crystal	symmetry	functional	remark	result
LiAm(CN₂)₂	#11	r2SCAN shifted to the HSE06 gap	-	theoretical optical absorption onset relative to E_g 0.04 eV; direct absorption edge (α = 10 μm⁻¹) 2.37 eV; linear absorption coefficient (direct transitions, 589 nm) 0.00 per μm; theoretical maximum power conversion efficiency of a 0.5 μm thick solar cell from direct absorption 18.1 %
Ag₂AlSbTe₄	#82	r2SCAN+rVV10 shifted to the HSE06 gap	-	theoretical optical absorption onset relative to E_g 0.27 eV; direct absorption edge (α = 10 μm⁻¹) 1.57 eV; linear absorption coefficient (direct transitions, 589 nm) 18 per μm; theoretical maximum power conversion efficiency of a 0.5 μm thick solar cell from direct absorption 24.8 %
C₂₀H₁₀N₄O₂	#2	r2SCAN+rVV10 shifted to the HSE06 gap	-	theoretical optical absorption onset relative to E_g 0.01 eV; direct absorption edge (α = 10 μm⁻¹) 1.93 eV; theoretical maximum power conversion efficiency of a 0.5 μm thick solar cell from direct absorption 18.8 %
Cu₂MgCr₄S₈	#166	r2SCAN shifted to the HSE06 gap	-	theoretical optical absorption onset relative to E_g 0.68 eV; direct absorption edge (α = 10 μm⁻¹) 2.20 eV; linear absorption coefficient (direct transitions, 589 nm) 6.6 per μm; theoretical maximum power conversion efficiency of a 0.5 μm thick solar cell from direct absorption 14.4 %
Nd₃Ti₃O₈Se₂	#11	r2SCAN+U shifted to the HSE06 gap	4f levels left out	theoretical optical absorption onset relative to E_g 0.12 eV; direct absorption edge (α = 10 μm⁻¹) 3.85 eV; linear absorption coefficient (direct transitions, 589 nm) 5.7 per μm; theoretical maximum power conversion efficiency of a 0.5 μm thick solar cell from direct absorption 24.1 %
Ba₃AgTa₂O₉	#12	r2SCAN shifted to the HSE06 gap	-	theoretical optical absorption onset relative to E_g 0.16 eV; direct absorption edge (α = 10 μm⁻¹) 2.12 eV; linear absorption coefficient (direct transitions, 589 nm) 9.3 per μm; theoretical maximum power conversion efficiency of a 0.5 μm thick solar cell from direct absorption 18.8 %
GaCrSe₃	#11	r2SCAN+rVV10 shifted to the HSE06 gap	-	theoretical optical absorption onset relative to E_g 0.33 eV; direct absorption edge (α = 10 μm⁻¹) 2.40 eV; linear absorption coefficient (direct transitions, 589 nm) 5.1 per μm; theoretical maximum power conversion efficiency of a 0.5 μm thick solar cell from direct absorption 21.5 %
Ca₉Fe₂N₈	#12	r2SCAN shifted to the HSE06 gap	-	theoretical optical absorption onset relative to E_g 0.09 eV; direct absorption edge (α = 10 μm⁻¹) 0.61 eV; linear absorption coefficient (direct transitions, 589 nm) 10 per μm; theoretical maximum power conversion efficiency of a 0.5 μm thick solar cell from direct absorption 4.4 %
Tl₂CuMnCl₆	#87	r2SCAN+U shifted to the HSE06 gap	-	theoretical optical absorption onset relative to E_g 0.20 eV; direct absorption edge (α = 10 μm⁻¹) 1.94 eV; linear absorption coefficient (direct transitions, 589 nm) 17 per μm; theoretical maximum power conversion efficiency of a 0.5 μm thick solar cell from direct absorption 23.1 %
CsPu₂Cl₅	#71	r2SCAN+rVV10 shifted to the HSE06 gap	-	theoretical optical absorption onset relative to E_g 0.10 eV; direct absorption edge (α = 10 μm⁻¹) 1.34 eV; linear absorption coefficient (direct transitions, 589 nm) 21 per μm; theoretical maximum power conversion efficiency of a 0.5 μm thick solar cell from direct absorption 29.5 %
InGa₄I₅	#71	r2SCAN+rVV10 shifted to the HSE06 gap	-	theoretical optical absorption onset relative to E_g 0.16 eV; direct absorption edge (α = 10 μm⁻¹) 2.62 eV; linear absorption coefficient (direct transitions, 589 nm) 2.5 per μm; theoretical maximum power conversion efficiency of a 0.5 μm thick solar cell from direct absorption 24.6 %
BiIn₂Se₄	#87	r2SCAN+rVV10 shifted to the HSE06 gap	-	theoretical optical absorption onset relative to E_g 0.21 eV; direct absorption edge (α = 10 μm⁻¹) 2.69 eV; linear absorption coefficient (direct transitions, 589 nm) 2.2 per μm; theoretical maximum power conversion efficiency of a 0.5 μm thick solar cell from direct absorption 22.7 %